First-principles data

## Sc₃Co₈Cu in R3m, rhombohedral
r2SCAN results
net moment per formula unit: 10.43 μB

## Ba₂La₂Se₅ in Cmcm, orthorhombic
r2SCAN+rVV10 results
net moment per formula unit: 0.00 μB

## Cu₂PSe₄ in I4̄2m, tetragonal
r2SCAN+rVV10 results
net moment per formula unit: 0.00 μB

## CdAl₂SiP₄ in Cmc2₁, orthorhombic
r2SCAN results
net moment per formula unit: 0.00 μB

## GeW₂O₇ in P1̄, triclinic
r2SCAN+U+rVV10 results
net moment per formula unit: 0.00 μB

## pyrochlore Lu₂Sn₂O₇
r2SCAN results
net moment per formula unit: 0.00 μB

## ZrCoNi2P in Pmmn
r2SCAN+rVV10 results
remark: the magnetic order is undecided
net moment per formula unit: 2.52 μB

## KMnTe2 in I-4m2
vdW-DF-C09 results
net moment per formula unit: 4.00 μB

## NaCaCoF₆ in P321, trigonal
r2SCAN+U results
remark: the magnetic order is undecided
net moment per formula unit: 1.33 μB

## Pt₃Ga in I4/mcm, tetragonal
r2SCAN results
net moment per formula unit: 0.00 μB

## CoNiCu₆ in R3m, rhombohedral
PBEsol results
remark: another spin order may be lower
net moment per formula unit: 2.07 μB

## L10 CoPt in P4/mmm
PBE results
net moment per formula unit: 2.20 μB